Crystal & Symmetry & Functional & Result \\
\hline
monoclinic ScO2 & C2/m & r²SCAN & unit cell volume 126.5 Å³; number of atoms in the cell 12 \\
orthorhombic PdMn5 & Amm2 & GGA-PBEsol & unit cell volume (Z = 2) 132.3 Å³ \\
orthorhombic TiAg2Te3 & Cmc2_1 & GGA-PBEsol & unit cell volume 720.8 Å³; number of formula units Z 4; volume per atom 30.03 Å³ \\
KAg2VS4 & I-42m & r²SCAN & unit cell volume 375.2 Å³; number of formula units Z 2 \\
perovskite KZnF3 & Pm-3m & GGA-PBEsol & unit cell volume (5 atoms) 66.41 Å³ \\
orthorhombic SnGe2 & Cmcm & r²SCAN & unit cell volume 637.4 Å³; number of atoms in the cell 24 \\
tetragonal RuBa2N2 & I4/mmm & LDA & unit cell volume (Z = 2) 212.9 Å³ \\
ilmenite FeTiO3 & - & LDA & unit cell volume (hexagonal axes) 293.5 Å³; number of atoms in the cell 30; volume per atom 9.782 Å³ \\
monoclinic CdAg2GeTe2Se2 & C2 & r²SCAN & unit cell volume (16 atoms) 469.0 Å³; volume per atom 29.31 Å³ \\
CdCo2O4 & Fd-3m & r²SCAN & unit cell volume (Z = 8) 580.7 Å³ \\
hexagonal Hf5Ge3Si & P6_3/mcm & BEEF-vdW & unit cell volume 331.2 Å³; number of formula units Z 2 \\
In5NAs3Sb & R3m & PET-OMAD-S (machine-learned potential) & unit cell volume (hexagonal axes) 798.8 Å³; number of atoms in the cell 30 \\
Ag2BeSiTe4 & I-42m & HSEsol & unit cell volume 436.5 Å³; number of formula units Z 2; volume per atom 27.28 Å³ \\
orthorhombic Cu2BaSe2 & - & r²SCAN & unit cell volume 433.2 Å³; number of formula units Z 4 \\
cubic IrSb & Fm-3m & PET-MAD-S 1.6 (machine-learned potential) & unit cell volume (8 atoms) 160.7 Å³ \\
monoclinic AuInS3 & Cc & GGA-PBEsol & unit cell volume (Z = 4) 463.9 Å³ \\
tetragonal Ru4WV5 & P4/mmm & GGA-PBEsol & unit cell volume (10 atoms) 133.3 Å³ \\
rhombohedral AlGaSc2O6 & R3 & GGA-PBEsol & unit cell volume (hexagonal axes) 306.1 Å³; number of formula units Z 3; volume per atom 10.20 Å³ \\
trigonal LuLiTeS & P3m1 & r²SCAN+rVV10 & unit cell volume (4 atoms) 100.7 Å³ \\
SiTe & Cmc21 & optB86b-vdW & unit cell volume (Z = 4) 225.5 Å³ \\
rhombohedral Be2CsBO3F2 & R32 & SevenNet-l3i5 (machine-learned potential) & unit cell volume (hexagonal axes, Z = 3) 382.4 Å³ \\
CdHgSSe & R3m & GGA-PBEsol & unit cell volume (hexagonal axes) 321.2 Å³; number of formula units Z 3; volume per atom 26.77 Å³ \\
tetragonal GeP & I4mm & r²SCAN+rVV10 & unit cell volume 71.08 Å³; number of atoms in the cell 4 \\
trigonal GaScN2 & P3m1 & GGA-PBEsol & unit cell volume 102.2 Å³; number of formula units Z 2 \\